Computed values

crystal, space group, system, functional, density of electronic states g(E) within roughly 0.4 eV on either side of the Fermi level [states/eV per atom]
rhombohedral intermetallic MgPt2In3, "R3m, #160", "gold substitutional on platinum (next to 5 In and 3 Mg), site fraction 1/8", DFT-PBEsol, 0.384
cubic Ta2C (tantalum hemicarbide), "Fd-3m, #227", -, optB88-vdW, 0.673
trigonal ZrSeTe, "P3m1, #156", -, rSCAN, 0.207
trigonal PbSi7C4Ge4, "P3m1, #156", -, GFN1-xTB (tight binding), 0.302